Compound & Symmetry & Theory & Remark & B/G ratio & Longitudinal sound velocity [km/s] & Transverse speed of sound [km/s] & Average sound speed v$_{avg}$ [km/s] & Debye temperature T$_{D}$ [K] & Minimum phonon thermal conductivity [W m-1 K-1] \\
\hline
SrIr$_{4}$B$_{4}$ & P4$_{2}$/n, no. 86 & r²SCAN & metallic, and in good metals electrons carry most of the heat & 2.66 & 5.20 & 2.60 & 2.92 & 369 & 1.0 \\
CuPtAsS$_{2}$ & Cmc2$_{1}$, no. 36 & r²SCAN & - & 2.27 & 5.01 & 2.64 & 2.95 & 338 & 0.85 \\
niobium triiodide (NbI$_{3}$) & C2/m, no. 12 & r2SCAN+rVV10 & - & 1.38 & 2.24 & 1.36 & 1.50 & 135 & 0.25 \\
YZr2Rh2 & I4/mmm & r²SCAN & metallic, and in good metals electrons carry most of the heat & 4.27 & 4.67 & 1.97 & 2.23 & 238 & 0.61 \\
MgZr2Cu2 & P4/mbm & r²SCAN & metallic, and in good metals electrons carry most of the heat & 3.11 & 4.96 & 2.36 & 2.65 & 301 & 0.78 \\
VMn5Ru6 & Cmmm & r²SCAN & metallic, and in good metals electrons carry most of the heat & 1.89 & 6.16 & 3.43 & 3.82 & 479 & 1.3 \\
Sc$_{2}$MgRh$_{4}$Zn & R-3m, no. 166 & r²SCAN & metallic, and in good metals electrons carry most of the heat & 2.29 & 5.47 & 2.87 & 3.21 & 386 & 1.0 \\
Gd(NO3)3 & P21/c & r2SCAN+rVV10 & - & 1.93 & 3.58 & 1.98 & 2.21 & 284 & 0.78 \\
Nb$_{6}$RuPd & Pm-3, no. 200 & r²SCAN & metallic, and in good metals electrons carry most of the heat & 2.43 & 5.91 & 3.05 & 3.41 & 394 & 1.0 \\
MgZn$_{2}$Ga & Cmcm, no. 63 & r²SCAN & metallic, and in good metals electrons carry most of the heat & 1.80 & 4.73 & 2.67 & 2.97 & 346 & 0.86 \\
ordered Ba$_{0.75}$Sr$_{0.25}$Zn$_{2}$ & P3m1, no. 156 & r²SCAN & metallic, and in good metals electrons carry most of the heat & 1.82 & 3.17 & 1.79 & 1.99 & 204 & 0.45 \\
actinium oxychloride (AcOCl) & P4/nmm, no. 129 & r²SCAN & - & 2.06 & 4.05 & 2.20 & 2.45 & 262 & 0.61 \\
Ba5InGa5 & P-6m2 & r²SCAN & metallic, and in good metals electrons carry most of the heat & 1.51 & 3.08 & 1.82 & 2.02 & 189 & 0.37 \\
TbCoGe & Pnma, no. 62 & r²SCAN & metallic, and in good metals electrons carry most of the heat & 1.29 & 4.10 & 2.53 & 2.80 & 319 & 0.75 \\
Ba$_{3}$Y$_{2}$Cu$_{2}$PtO$_{10}$ & C2/m, no. 12 & r²SCAN & - & 2.11 & 5.26 & 2.84 & 3.17 & 388 & 1.0 \\
Mg$_{7}$Ga & I4/mmm, no. 139 & r²SCAN & metallic, and in good metals electrons carry most of the heat & 1.80 & 5.63 & 3.18 & 3.54 & 379 & 0.87 \\
CaPt$_{5}$Ge$_{2}$ & Immm, no. 71 & r²SCAN & metallic, and in good metals electrons carry most of the heat & 2.68 & 4.24 & 2.12 & 2.37 & 274 & 0.71 \\
Sc3Zn4Ge2 & P-62m & r²SCAN & metallic, and in good metals electrons carry most of the heat & 1.40 & 5.67 & 3.43 & 3.79 & 440 & 1.1 \\
SrMgAl & C2/m, no. 12 & r²SCAN & metallic, and in good metals electrons carry most of the heat & 1.76 & 4.61 & 2.62 & 2.91 & 282 & 0.58 \\
Ca$_{2}$La$_{3}$Rh$_{2}$ & C2/m, no. 12 & r²SCAN & metallic, and in good metals electrons carry most of the heat & 2.04 & 3.16 & 1.72 & 1.92 & 183 & 0.38 \\
ordered Sn$_{0.25}$Ge$_{0.75}$Se & Pm, no. 6 & r2SCAN+rVV10 & - & 1.43 & 3.19 & 1.92 & 2.12 & 218 & 0.46 \\
CaAgGe$_{2}$O$_{6}$ & C2/c, no. 15 & r²SCAN & - & 2.12 & 4.84 & 2.60 & 2.91 & 362 & 0.98 \\
La$_{6}$Co$_{2}$Ni & P-31m, no. 162 & r2SCAN+rVV10 & metallic, and in good metals electrons carry most of the heat & 2.91 & 2.26 & 1.10 & 1.23 & 117 & 0.25 \\
Cs2Cu3HfF12 & R-3m & r²SCAN & - & 2.02 & 3.71 & 2.03 & 2.26 & 263 & 0.66 \\
LaInIrO6 & P-31c & r²SCAN & - & 2.87 & 5.23 & 2.55 & 2.87 & 352 & 0.98 \\
MoCr$_{4}$Ga & F-43m, no. 216 & r²SCAN & metallic, and in good metals electrons carry most of the heat & 2.34 & 6.79 & 3.54 & 3.97 & 507 & 1.4 \\